Simulation summary

hexagonal KZnAs (P6<sub>3</sub>/mmc, #194) was studied in PBEsol, where its cell volume (Z = 2) equals 155.0 Å³. Within LDA, tetragonal MnGa<sub>2</sub> (P4/mmm, #123) is found to have a cell volume of 44.16 Å³ and a number of atoms in the cell of 3. CuIn2 (P4/mmm) was studied in PBEsol, where its cell volume equals 62.17 Å³, its number of atoms in the cell equals 3 and its volume per atom equals 20.72 Å³. Within MACE-MPA-0 (machine-learned potential), hexagonal Zn<sub>2</sub>SeTe (P-6m2, #187) is found to have a cell volume (4 atoms) of 86.81 Å³. Within rev-vdW-DF2, NiIrPt4Al8 (P2/m) is found to have a cell volume of 211.9 Å³ and a number of formula units Z of 1. cubic K<sub>2</sub>CoMnF<sub>6</sub> (Fm-3m, #225) was studied in r2SCAN+U, where its cell volume equals 561.6 Å³ and its number of atoms in the cell equals 40. monoclinic SrCuGe<sub>2</sub> (P2<sub>1</sub>/m, #11) was studied in r²SCAN, where its cell volume (Z = 2) equals 165.2 Å³. Within r²SCAN, La2Cu17 (R-3m) is found to have a cell volume (hexagonal axes, Z = 3) of 799.7 Å³. orthorhombic NbMoSiGe (Pmm2, #25) was studied in PBEsol, where its cell volume equals 125.0 Å³ and its number of atoms in the cell equals 8. Within r²SCAN, TaNb2P3 (Amm2) is found to have a cell volume of 191.3 Å³, a number of formula units Z of 2 and a volume per atom of 15.94 Å³. Within PBEsol, Ti4Al (Imma) is found to have a cell volume of 322.5 Å³ and a number of atoms in the cell of 20. tetragonal NbCo<sub>3</sub>Si<sub>2</sub> (P4/mmm, #123) was studied in PBEsol, where its cell volume equals 68.18 Å³ and its number of atoms in the cell equals 6.